| Crystal | Functional | Work of separation (WoS) [J/m²] | Shortest distance across the interface [angstrom] | Interface dipole (ID) [eV] |
|---|---|---|---|---|
| film of Gd2Sn2O7 (110) on LiAlSi (110) | r2SCAN+rVV10 | 1.22 | 1.74 | -0.96 |